An atomically thin sheet of ordered FeS0.5Se0.5 (space group P4mm) (2-layer) was studied in rev-vdW-DF2 (remark: doubtful), where its mean distance to the nearest neighbour equals 2.193 Å, its height between the outermost atoms equals 7.864 Å and its mean spacing of the layers equals 5.250 Å.
Nb2VCN2 (space group P-6m2) (keeping the TaNb2CN2 lattice) was studied in PBEsol, where its mean distance to the nearest neighbour equals 2.200 Å and its mean distance from the V site to its 6 nearest neighbours equals 2.152 Å.
Within PBEsol, GeSiN2O (space group Cm) ((100) plane strained biaxially by -2.25%, remaining dimensions unchanged) is found to have a mean distance to the nearest neighbour of 1.698 Å, a shortest distance from Ge to its first shell of neighbours of 1.766 Å and a longest distance from Ge to its first shell of neighbours of 1.835 Å.
Within PBEsol, PdS (space group P63/mmc) (keeping the NiS lattice) is found to have a mean distance to the nearest neighbour of 2.340 Å and a mean distance from the Pd site to its 8 nearest neighbours of 2.389 Å.
MgS (space group Fm-3m) (keeping the MgSe lattice) was studied in PBEsol, where its mean distance to the nearest neighbour equals 2.722 Å and its mean distance from the S site to its 6 nearest neighbours equals 2.722 Å.
Within PBEsol, Ag2Sc (space group I4/mmm) (keeping the ScCu2 lattice) is found to have a mean distance to the nearest neighbour of 2.680 Å and a mean distance from the Ag site to its 10 nearest neighbours of 2.695 Å.
InCsSe2 (space group I4/mcm) (keeping the TlInSe2 lattice) was studied in PBEsol, where its mean distance to the nearest neighbour equals 2.793 Å and its mean distance from the Cs site to its 10 nearest neighbours equals 3.411 Å.
Within PBEsol, CdCNi3 (space group Pm-3m) (keeping the MgCNi3 lattice) is found to have a mean distance to the nearest neighbour of 2.042 Å and a mean distance from the Cd site to its 12 nearest neighbours of 2.667 Å.
ordered Zr0.25Ti0.75Si0.75Ge0.25 (space group Pm) ((010) plane strained biaxially by +1.5%, remaining dimensions unchanged) was studied in PBEsol, where its mean distance to the nearest neighbour equals 2.545 Å, its shortest distance from Si to its first shell of neighbours equals 2.420 Å and its longest distance from Si to its first shell of neighbours equals 2.897 Å.
Within r²SCAN, ScInN2 (space group P4/mmm) (+5.4% shear strain between [001] and [110]) is found to have a mean distance to the nearest neighbour of 2.290 Å, a shortest distance from In to its first shell of neighbours of 2.290 Å and a longest distance from In to its first shell of neighbours of 2.313 Å.
A (110)-oriented slab of AgNi (approximately 8 Å thick, with Cu on the outermost Ag sites) was studied in PBEsol, where its mean distance to the nearest neighbour equals 2.450 Å, its height between the outermost atoms equals 6.347 Å and its distance from a replaced site to the nearest atom of the rest of the film equals 2.355 Å.
A sheet of 2H-WSSe (space group P63mc) (3 layers) was studied in r²SCAN+D3(BJ), where its mean distance to the nearest neighbour equals 2.450 Å, its height between the outermost atoms equals 16.01 Å and its mean spacing of the layers equals 6.390 Å.
Within PBEsol, RbBr (space group Fm-3m) (on the lattice of RbCl) is found to have a mean distance to the nearest neighbour of 3.273 Å and a mean distance from the Br site to its 6 nearest neighbours of 3.273 Å.
CrB-type CaSi (space group Cmcm) (+1.6% biaxial strain in the (001) plane, other dimensions held) was studied in PBEsol, where its mean distance to the nearest neighbour equals 2.759 Å, its shortest distance from Ca to its first shell of neighbours equals 3.078 Å and its longest distance from Ca to its first shell of neighbours equals 3.863 Å.
Within LDA, the (001) surface of B20 RuGe (t_film = 12.0 Å) is found to have a mean distance to the nearest neighbour of 2.431 Å, a distance between the film's outermost nuclei of 10.41 Å and a shortest distance between two atoms of 2.418 Å.
Within PBEsol, NiB (space group Cmcm) (-2.4% biaxial strain in the (100) plane, other dimensions held) is found to have a mean distance to the nearest neighbour of 1.888 Å, a shortest distance from B to its first shell of neighbours of 1.752 Å and a longest distance from B to its first shell of neighbours of 1.752 Å.
YAlGe (space group I41md) (on the lattice of LaAlGe) was studied in PBEsol, where its mean distance to the nearest neighbour equals 2.725 Å and its mean distance from the Y site to its 12 nearest neighbours equals 3.279 Å.
BAsO4 (space group I-4) (keeping the BPO4 lattice) was studied in PBEsol, where its mean distance to the nearest neighbour equals 1.507 Å and its mean distance from the As site to its 4 nearest neighbours equals 1.715 Å.
Within PBEsol, the (10-10) surface of PtRh (space group R-3m) (t_film = 3.9 Å) is found to have a mean distance to the nearest neighbour of 2.623 Å, a distance between the film's outermost nuclei of 2.838 Å and a shortest distance between two atoms of 2.557 Å.
The (10-10) surface of PbSi5C6 (space group P31m) (t_film = 14.4 Å) was studied in PBE, where its mean distance to the nearest neighbour equals 1.886 Å, its distance between the film's outermost nuclei equals 13.42 Å and its shortest distance between two atoms equals 1.766 Å.
Within PBEsol, the (11-20) surface of ordered HgS0.5Se0.5 (space group P3m1) (t_film = 4.3 Å) is found to have a mean distance to the nearest neighbour of 2.472 Å, a distance between the film's outermost nuclei of 2.716 Å and a shortest distance between two atoms of 2.433 Å.
Within r²SCAN, Rb2NaRhF6 (space group Fm-3m) (on the lattice of K2NaRhF6) is found to have a mean distance to the nearest neighbour of 2.193 Å and a mean distance from the Rb site to its 12 nearest neighbours of 2.944 Å.
Within LDA, the (11-20) surface of AlB2-type ZrB2 (space group P6/mmm) (t_film = 9.4 Å) is found to have a mean distance to the nearest neighbour of 1.988 Å, a distance between the film's outermost nuclei of 7.946 Å and a shortest distance between two atoms of 1.693 Å.
Within PBEsol, AuScO2 (space group P63/mmc) (remark: doubtful) is found to have a mean distance to the nearest neighbour of 2.049 Å, a lattice constant c of 12.10 Å and a mean distance from the Au site to its 2 nearest neighbours of 2.029 Å.
Within PBEsol, the (100) surface of OsSnS (space group Pmn21) (6.1 Å film) is found to have a mean distance to the nearest neighbour of 2.363 Å, a distance between the film's outermost nuclei of 4.730 Å and a shortest distance between two atoms of 2.228 Å.
LiZr (space group Pm-3m) (keeping the ZrRu lattice) was studied in PBEsol, where its mean distance to the nearest neighbour equals 2.799 Å and its mean distance from the Li site to its 8 nearest neighbours equals 2.799 Å.
RbLuS2 (space group R-3m) (on the lattice of KLuS2) was studied in PBEsol, where its mean distance to the nearest neighbour equals 2.788 Å and its mean distance from the Rb site to its 6 nearest neighbours equals 3.160 Å.